Simulation summary

Ca3Cd3CoO8 [R-3m] was studied in r2SCAN+U, where its Curie Weiss temperature equals -3.2 K. Within DFT-r2SCAN, IrNiSi2 [Pmm2, No. 25] is found to have a plasma frequency of 4.80 eV, a rms Fermi velocity of 6.09 ×10⁵ m/s, a resistivity times mean free path of 14.9 ×10⁻¹⁶ Ω m², a lowest plasma frequency of 3.85 eV, a highest plasma frequency of 5.48 eV and a resistivity times mean free path along best axis of 12.1 ×10⁻¹⁶ Ω m². NiLa2SiN [P2_1/m, No. 11] was studied in DFT-r2SCAN, where its volume equals 20.6 Å³ per atom. Within HSE12s, a two-dimensional crystal of AlAsSiS (remark: doubtful) is found to have an electron affinity of 3.92 eV. ordered Hf0.5Ti0.5N [I4_1/amd, No. 141] was studied in DFT-r2SCAN, where its states at Fermi level with spin-orbit coupling equals 0.38 per eV per atom and its cohesive energy with spin-orbit coupling equals 6.95 eV/atom. Within AM05, WMnP2 [P6_3/mmc, No. 194] is found to have a volume of 13.1 Å³ per atom. Within rVV10, C6H12 [P2_1/c, No. 14] (3 GPa) is found to have a computed smallest direct gap of 6.942 eV. Bi on the Nb site in amorphous Nb–O (28.6 at.% Nb and 71.4 at.% O) (site-averaged) was studied in DFT-HSE06 (remark: this method failed its lab check; a learned potential made the glass; often metastable), where its transition level above valence band (0/-1) equals 2.65 eV and its transition level below conduction band (0/-1) equals 1.66 eV. C4H8AgNO3S2 [P2_1/c, No. 14] was studied in r2SCAN+rVV10, where its gap slope with pressure equals -140 meV/GPa, its computed gap slope with log volume equals 2.09 eV, its computed least direct gap slope with log volume equals 2.09 eV and its hydrostatic bulk modulus equals 15.0 GPa. Fe2EuSi2 [I4/mmm, No. 139] was studied in DFT-r2SCAN, where its electrons per atom (filled shells, Eu 5d) equals 2.1, its band centre from the Fermi level (filled shells, Eu 5d) equals -3.45 eV, its electrons per atom (filled shells, Eu 4f) equals 6.7, its band centre from the Fermi level (filled shells, Eu 4f) equals -0.32 eV, its electrons per atom (filled shells, Fe 3d) equals 6.7 and its band centre from the Fermi level (filled shells, Fe 3d) equals -2.68 eV. Within DFT-HSE06, Ru4MoTi5 [P4/mmm, No. 123] (remark: without LO-TO splitting) is found to have a highest zone-center phonon of 395 cm⁻¹. A film, in (001) orientation, of Al4NiSc2Si2 (approximately 9 Å thick, indexed in the ordered unit cell, with Mg on the outermost Sc sites) was studied in PBEsol+DMFT, where its largest lasting moment of a d shell in the paramagnet equals 0.000 μB, its largest instantaneous moment of a d shell equals 0.940 μB and its mass enhancement of the quasiparticles equals 1.012. Within r2SCAN+SOC, ZnAu2Sc2In3 [P-4m2, No. 115] is found to have a density of states within about 0.2 eV of the Fermi level of 0.395 states/eV per atom. Al6Ga2Co [Immm, No. 71] was studied in DFT-r2SCAN, where its states at the Fermi level equals 0.20 per eV per atom. MgPd5P [P4/mmm] was studied in DFT-r2SCAN, where its highest phonon frequency equals 335 cm-1, its mean phonon frequency equals 175 cm-1, its Debye temperature of the mean phonon frequency equals 335 K, its widest phonon gap equals 23 cm-1, its zero point energy equals 32.5 meV/atom and its isochoric specific heat at 298 K equals 0.278 J/(g K). AlAgLa [C2/m, No. 12] was studied in DFT-r2SCAN, where its formation energy equals -0.41 eV per atom. SnMg4BaSb2 [R-3m, No. 166] (temperature: 900, bands: hse06, carriers: electrons, doping: 19) was studied in strained cells' stresses (r2SCAN), where its longitudinal modulus, as AMSET was given it equals 82 GPa. Within DFT-r2SCAN, Ga4In2La3 [C2/m, No. 12] is found to have a colour CIELAB (L*) of 73, a colour CIELAB (a*) of 1, a colour CIELAB (b*) of -2 and a colour CIELAB (C*) of 2. Within DFT-r2SCAN, GeIrSe [P2_1, No. 4] is found to have an electron mass (at 2° from c) of 0.94 m_e, an electron mass (at 2° from the normal to the bc plane) of 2.0 m_e and an electron mass (along b) of 4.3 m_e. Within DFT-r2SCAN, Mg2TaN3 [Cmc21] (remark: signs depend on the cell's orientation) is found to have a piezoelectric strain coefficient (d15) of -2.4 pC/N, a piezoelectric strain coefficient (d24) of -2.8 pC/N, a piezoelectric strain coefficient (d31) of -7.4 pC/N, a piezoelectric strain coefficient (d32) of -11.1 pC/N and a piezoelectric strain coefficient (d33) of 24.5 pC/N. Within HSE06+SOC, electrons in YScIn2O6 [R3] is found to have a Seebeck coefficient at 900 K (doping 1e+18 per cm³) of -515 μV/K, a Seebeck coefficient at 900 K (doping 1e+19 per cm³) of -319 μV/K and a Seebeck coefficient at 900 K (doping 1e+20 per cm³) of -141 μV/K. cadmium monoxide [R3m, No. 160] was studied in DFT-r2SCAN, where its nearest neighbours (Cd–O) equals 2.19 Å. CN [Pnnm, No. 58] (-4.5% isotropic strain within the (010) plane) was studied in PBEsol+D3, where its lowest optical phonon at the zone centre (negative if imaginary) equals 371.4 cm⁻¹. A vacant Ga site in Al2Ga3P3S3 [Pmm2, No. 25] (on the 1a site, fractional coordinates 0, 0, 0) was studied in r2SCAN with HSE06 band edges, where its zero phonon line (hole capture at charge 0) equals 1.39 eV, its relaxation energy (hole capture at charge 0) equals 0.40 eV, its mean phonon energy (hole capture at charge 0) equals 25 meV, its lower bound on the Huang Rhys factor (hole capture at charge 0) equals 15.6, its classical barrier to nonradiative capture (hole capture at charge 0) equals 0.62 eV and its emission peak if radiative (hole capture at charge 0) equals 0.99 eV.